Computed values

Zr4CoNi3 [No. 25] | r2SCAN | bulk modulus: 143 GPa